r2SCAN shifted to the HSE06 gap run on CoGaCr4S8 (F-43m, no. 216) finished: 589 nm absorption coefficient due to k-conserving transitions = 16 per μm, limiting efficiency of a 0.5-micrometre-thick solar cell based on the direct absorption spectrum = 25.7 %
r2SCAN shifted to the HSE06 gap+SOC run on Cs4CaSn3Cl12 (Im-3m, no. 229) finished: 589 nm absorption coefficient due to k-conserving transitions = 0.46 per μm, limiting efficiency of a 0.5-micrometre-thick solar cell based on the direct absorption spectrum = 17.9 %